First-principles data

Within PET-OMAD-S (machine-learned potential), orthorhombic MgCdZnSe3 (space group Imm2) is found to have a cell volume V of 305.7 Å³ and a number of atoms in the cell of 12.
Within PBEsol, tetragonal ZnIn2GeO6 (space group I4/m) is found to have a cell volume V of 220.2 Å³ and a number of atoms in the cell of 20.
MgZnTeSe (space group R3m) was studied in r2SCAN+rVV10, where its cell volume V (hexagonal axes, 12 atoms) equals 327.4 Å³.
orthorhombic Ba2ScNbO6 (space group Pmm2) was studied in PBEsol, where its cell volume V (Z = 1) equals 139.0 Å³.
alpha-cadmium sulphate (space group Pmn2_1) was studied in r2SCAN+D3, where its cell volume V equals 144.6 Å³ and its number of atoms in the cell equals 12.
Within PBEsol, B2 TiOs (space group Pm-3m) is found to have a cell volume V (Z = 1) of 28.69 Å³.
Within r2SCAN+rVV10, perovskite holmium scandate is found to have a cell volume V (Z = 4) of 240.0 Å³ and a volume per atom of 12.00 Å³.
Within r2SCAN+rVV10, triclinic C8H10F3N3O3 (space group P-1) is found to have a cell volume V of 509.8 Å³, a number of formula units Z of 2 and a volume per atom of 9.440 Å³.
Within r2SCAN+rVV10, infinite-layer CaCuO2 is found to have a cell volume V of 45.97 Å³ and a number of formula units Z of 1.
B2 VRu (space group Pm-3m) was studied in rSCAN, where its cell volume V equals 26.70 Å³ and its number of formula units Z equals 1.
Within r2SCAN, Na2AgCuF8 (space group P-1) is found to have a cell volume V of 164.6 Å³ and a number of atoms in the cell of 12.
tetragonal TaVWRu (space group P4mm) was studied in rVV10, where its cell volume V (4 atoms) equals 62.80 Å³ and its volume per atom equals 15.70 Å³.
Within r2SCAN+rVV10, hexagonal BiWSe2 (space group P-6m2) is found to have a cell volume V (4 atoms) of 101.6 Å³.
trigonal InB5N3P3 (space group P3m1) was studied in LDA, where its cell volume V equals 118.3 Å³ and its number of atoms in the cell equals 12.
Within r2SCAN, Fe3Ni3Ge2 (space group R3m) is found to have a cell volume V (hexagonal axes) of 281.0 Å³ and a number of formula units Z of 3.
Within r2SCAN, TlHSeO4 (space group P21/m) is found to have a cell volume V of 215.5 Å³ and a number of atoms in the cell of 14.